Calculated properties

With HSE06, we obtain for Y6Al2N in Fm-3m, cubic (remark: doubtful: it includes the strain energy of another functional's geometry) an energy of formation of -0.63 eV/atom.
With PBEsol, we obtain for YNbO4 in P2/c a static permittivity of 17.1.
With r2SCAN+D4, we obtain for C17H22B10 in P-1 (at 4 GPa) (remark: doubtful: the cell isn't fully relaxed) a mean electron mass of 2.83 m_e.
Calculations on Tl2ZnI4 in P21, monoclinic with r2SCAN and r2SCAN+rVV10 (remark: signs depend on the cell's orientation) yield an ions' part of the Pockels coefficient (r22) of 6.54 pm/V, an ions' part of the Pockels coefficient (r32) of -6.44 pm/V, an ions' part of the Pockels coefficient (r43) of -3.24 pm/V, an ions' part of the Pockels coefficient (r12) of -3.25 pm/V, an ions' part of the Pockels coefficient (r61) of -2.20 pm/V and an ions' part of the Pockels coefficient (r52) of 0.71 pm/V.